DFT results

Task: estimate the r²SCAN result for trigonal K2Mg2Si2O7 (P-31m).
Answer: n-type DOS effective mass 0.42 m_e, CB effective density of states at 300 K 6.9e+18 per cm³, gap to the next-higher conduction band 2.01 eV, effective mass of holes 3.5 m_e, density-of-states mass m_d* for holes 15 m_e and effective density of states in the valence band at 300 K 1.4e+21 per cm³

Task: estimate the r2SCAN+rVV10 result for meridianiite-type MgCrO4·11H2O.
Answer: n-type DOS effective mass 11 m_e, CB effective density of states at 300 K 9.1e+20 per cm³, gap to the next-higher conduction band 0.00 eV, density-of-states mass m_d* for holes 19 m_e, effective density of states in the valence band at 300 K 2e+21 per cm³ and energy spacing of the two uppermost valence bands 0.00 eV